r²SCAN predicts that ordered Sn₀.₄Si₀.₆ [Cm] has a unit cell volume of 508.1 Å³ and a number of atoms in the cell of 20. HSE06 predicts that KLiTlP [R3m] has a unit cell volume (hexagonal axes, 12 atoms) of 323.2 Å³. PBEsol predicts that CsRbBrI [I4/mmm] has a unit cell volume of 640.5 Å³ and a number of formula units Z of 4. PBEsol gives rock-salt YSb [Fm-3m] a unit cell volume (8 atoms) of 229.1 Å³.